DFT results

FeCoIrAl [F-43m]
functional: r2SCAN meta-GGA
energy above hull (E_hull): 71 meV per atom
E_coh: 5.58 eV atom⁻¹
D(EF): 0.15 per eV per atom
unenhanced Sommerfeld coefficient γ: 1.44 mJ/(mol K²)
ρ_calc: 10.93 g/cc
formation energy E_f calculated with spin–orbit coupling (SOC): -0.548 eV atom⁻¹

orthorhombic Ni2La3Ge3 [Cmcm]
functional: r2SCAN meta-GGA
energy above hull (E_hull): 16 meV per atom
E_coh: 4.90 eV atom⁻¹
D(EF): 0.46 per eV per atom
unenhanced Sommerfeld coefficient γ: 8.64 mJ/(mol K²)
ρ_calc: 6.89 g/cc

Sc4PdZn3 [P4/mmm]
functional: r2SCAN meta-GGA
energy above hull (E_hull): 0.0 meV per atom
E_coh: 3.61 eV atom⁻¹
D(EF): 0.70 per eV per atom
unenhanced Sommerfeld coefficient γ: 13.20 mJ/(mol K²)
ρ_calc: 5.47 g/cc

tetragonal AgPt5Ge [P4/mmm]
functional: r2SCAN meta-GGA
energy above hull (E_hull): 46 meV per atom
E_coh: 5.18 eV atom⁻¹
D(EF): 0.67 per eV per atom
unenhanced Sommerfeld coefficient γ: 11.06 mJ/(mol K²)
ρ_calc: 17.02 g/cc
formation energy E_f calculated with spin–orbit coupling (SOC): -0.131 eV atom⁻¹

tetragonal Au5Ca2Si2 [P4/mmm]
functional: r2SCAN meta-GGA
energy above hull (E_hull): 55 meV per atom
E_coh: 3.94 eV atom⁻¹
D(EF): 0.29 per eV per atom
unenhanced Sommerfeld coefficient γ: 6.30 mJ/(mol K²)
ρ_calc: 10.69 g/cc
formation energy E_f calculated with spin–orbit coupling (SOC): -0.548 eV atom⁻¹

hexagonal PtV3Ta2 [P6_3/mmc]
functional: r2SCAN meta-GGA
energy above hull (E_hull): 0.0 meV per atom
E_coh: 6.33 eV atom⁻¹
D(EF): 0.80 per eV per atom
unenhanced Sommerfeld coefficient γ: 11.34 mJ/(mol K²)
ρ_calc: 12.97 g/cc
formation energy E_f calculated with spin–orbit coupling (SOC): -0.409 eV atom⁻¹

monoclinic PtTa2Se4S2 [C2/m]
functional: r2SCAN+rVV10
energy above hull (E_hull): 13 meV per atom
E_coh: 5.27 eV atom⁻¹
D(EF): 0.13 per eV per atom
unenhanced Sommerfeld coefficient γ: 2.70 mJ/(mol K²)
ρ_calc: 8.15 g/cc
formation energy E_f calculated with spin–orbit coupling (SOC): -0.846 eV atom⁻¹

rhombohedral AlGa2Ni4Y [R-3m]
functional: r2SCAN meta-GGA
energy above hull (E_hull): 88 meV per atom
E_coh: 4.51 eV atom⁻¹
D(EF): 0.37 per eV per atom
unenhanced Sommerfeld coefficient γ: 7.04 mJ/(mol K²)
ρ_calc: 7.16 g/cc

UPdCu4 [F-43m]
functional: r2SCAN meta-GGA
energy above hull (E_hull): 5 meV per atom
E_coh: 4.35 eV atom⁻¹
D(EF): 0.58 per eV per atom
unenhanced Sommerfeld coefficient γ: 8.22 mJ/(mol K²)
ρ_calc: 11.35 g/cc
formation energy E_f calculated with spin–orbit coupling (SOC): -0.180 eV atom⁻¹

trigonal Sn2Cu2ScY [P3m1]
functional: r2SCAN meta-GGA
energy above hull (E_hull): 18 meV per atom
E_coh: 4.37 eV atom⁻¹
D(EF): 0.14 per eV per atom
unenhanced Sommerfeld coefficient γ: 1.98 mJ/(mol K²)
ρ_calc: 6.80 g/cc
formation energy E_f calculated with spin–orbit coupling (SOC): -0.627 eV atom⁻¹

monoclinic ZnPt3Mn [C2/c]
functional: r2SCAN meta-GGA
energy above hull (E_hull): 74 meV per atom
E_coh: 4.89 eV atom⁻¹
D(EF): 0.46 per eV per atom
unenhanced Sommerfeld coefficient γ: 5.45 mJ/(mol K²)
ρ_calc: 15.92 g/cc
formation energy E_f calculated with spin–orbit coupling (SOC): -0.512 eV atom⁻¹

orthorhombic Al14ZnMg [Amm2]
functional: r2SCAN meta-GGA
energy above hull (E_hull): 64 meV per atom
E_coh: 3.29 eV atom⁻¹
D(EF): 0.36 per eV per atom
unenhanced Sommerfeld coefficient γ: 13.4 mJ/(mol K²)
ρ_calc: 2.99 g/cc

orthorhombic IrMo2Nb3 [Cmmm]
functional: r2SCAN meta-GGA
energy above hull (E_hull): 11 meV per atom
E_coh: 6.59 eV atom⁻¹
D(EF): 0.43 per eV per atom
unenhanced Sommerfeld coefficient γ: 6.00 mJ/(mol K²)
ρ_calc: 11.14 g/cc
formation energy E_f calculated with spin–orbit coupling (SOC): -0.317 eV atom⁻¹

hexagonal In3IrY3Ge2 [P-62m]
functional: r2SCAN meta-GGA
energy above hull (E_hull): 0.0 meV per atom
E_coh: 4.65 eV atom⁻¹
D(EF): 0.23 per eV per atom
unenhanced Sommerfeld coefficient γ: 4.86 mJ/(mol K²)
ρ_calc: 7.96 g/cc
formation energy E_f calculated with spin–orbit coupling (SOC): -0.823 eV atom⁻¹

orthorhombic Sn6IrY2 [Cmmm]
functional: r2SCAN meta-GGA
energy above hull (E_hull): 46 meV per atom
E_coh: 4.40 eV atom⁻¹
D(EF): 0.39 per eV per atom
unenhanced Sommerfeld coefficient γ: 8.37 mJ/(mol K²)
ρ_calc: 8.00 g/cc
formation energy E_f calculated with spin–orbit coupling (SOC): -0.512 eV atom⁻¹

orthorhombic AuCaGe [Imm2]
functional: r2SCAN meta-GGA
energy above hull (E_hull): 0.0 meV per atom
E_coh: 3.91 eV atom⁻¹
D(EF): 0.27 per eV per atom
unenhanced Sommerfeld coefficient γ: 1.89 mJ/(mol K²)
ρ_calc: 8.18 g/cc
formation energy E_f calculated with spin–orbit coupling (SOC): -0.799 eV atom⁻¹